Calculated properties

[PBEsol] Sr2NbSnO6 in P4/m: cell volume (10 atoms) = 134.7 Å³, volume per atom = 13.47 Å³
[optB88-vdW] HfAu in P4/nmm: cell volume = 77.88 Å³, number of formula units Z = 2, volume per atom = 19.47 Å³